Computed values

SevenNet-l3i5+D3(BJ) (machine-learned potential) predicts that Cd3Zn4S4Se3 [#160] has a unit cell volume (hexagonal axes) of 975.6 Å³ and a number of formula units Z of 3.
r2SCAN+SOC predicts that Ti2Pt3Zn2 [#166] has a unit cell volume (hexagonal axes, 21 atoms) of 337.4 Å³ and a volume per atom of 16.07 Å³.
BLYP gives Pb2SnS3 [#71] a unit cell volume of 338.6 Å³ and a number of atoms in the cell of 12.
DFT-PBEsol gives K4As3 [Cmcm] a unit cell volume (Z = 4) of 907.4 Å³.
DFT-PBE gives MgAg [#166] a unit cell volume (hexagonal axes) of 111.1 Å³ and a number of formula units Z of 3.
PBE0 gives CsWO3F [Cm] a unit cell volume (12 atoms) of 203.2 Å³.
DFT-PBEsol gives InGa2Al2P5 [#119] a unit cell volume (20 atoms) of 424.8 Å³.
DFT (r2SCAN) predicts that Sc2Ni4Ga3 [Cmce] has a unit cell volume (36 atoms) of 510.1 Å³ and a volume per atom of 14.17 Å³.
HSEsol gives PtNiRu2 [#123] a unit cell volume (Z = 1) of 51.23 Å³.
r2SCAN+U gives CoPtO3 [#43] a unit cell volume (Z = 16) of 946.4 Å³.
DFT-PBEsol predicts that InBAl8As6Sb4 [#6] has a unit cell volume (20 atoms) of 495.7 Å³ and a volume per atom of 24.79 Å³.
rigid-ion Morse (force field) gives Sr2TiSnO6 [I4/m] (remark: doubtful) a unit cell volume (Z = 2) of 254.7 Å³.
DFT (r2SCAN) predicts that Sr6Ta2O11 [#1] has a unit cell volume (Z = 2) of 586.3 Å³.
DFT (r2SCAN) gives CuNbO3 [#148] a unit cell volume (hexagonal axes) of 341.1 Å³ and a number of formula units Z of 6.
DFT (r2SCAN) predicts that Hf2Zr3Ir3N [#63] has a unit cell volume (Z = 4) of 609.5 Å³ and a volume per atom of 16.93 Å³.
SCAN+rVV10 gives CsAcTe2 [#194] a unit cell volume (Z = 2) of 364.2 Å³ and a volume per atom of 45.52 Å³.
r2SCAN+rVV10 predicts that Zn2GeSe4 [#121] has a unit cell volume (14 atoms) of 335.7 Å³.
DFT (r2SCAN) gives YMg14Sb [#38] a unit cell volume of 744.6 Å³ and a number of atoms in the cell of 32.
hybrid DFT (HSE06) gives Ga2AlAs3 [#9] a unit cell volume of 550.7 Å³ and a number of formula units Z of 4.
SOGGA gives Pd2AuSn2 [#156] a unit cell volume (Z = 1) of 94.41 Å³ and a volume per atom of 18.88 Å³.
r2SCAN+U predicts that Cu2HfO4 [#88] has a unit cell volume of 282.2 Å³, a number of atoms in the cell of 28 and a volume per atom of 10.08 Å³.
MACE-MPA-0 (machine-learned potential) gives BaAl2SnO6 [#123] a unit cell volume of 113.4 Å³, a number of atoms in the cell of 10 and a volume per atom of 11.34 Å³.
DFT-PBE gives TiZrO4 [#7] a unit cell volume (12 atoms) of 134.5 Å³ and a volume per atom of 11.21 Å³.
PBE+D3(BJ) gives Bi2Te2Se [#160] a unit cell volume (hexagonal axes) of 474.7 Å³ and a number of formula units Z of 3.